Formula	Symmetry	Functional	Calculated E_g^dir − E_g (DD-RSH-CAM) [eV]
Sr2SiSe4	#40	DD-RSH-CAM with spin-orbit coupling	0.00
MgZnGe2As4	#82	DD-RSH-CAM with spin-orbit coupling	0.00
Hg2SiTe4	#82	DD-RSH-CAM with spin-orbit coupling	0.00
Au2BrCl	#51	DD-RSH-CAM with spin-orbit coupling	0.14
AgCdInS3	P1	DD-RSH-CAM with spin-orbit coupling	0.00
copper(I) iodide	#216	DD-RSH-CAM with spin-orbit coupling	0.00
CaGa2I4	#65	DD-RSH-CAM with spin-orbit coupling	0.05
Cs3SbTe3	#160	DD-RSH-CAM with spin-orbit coupling	0.18
Cs2PoI6	#225	DD-RSH-CAM with spin-orbit coupling	0.02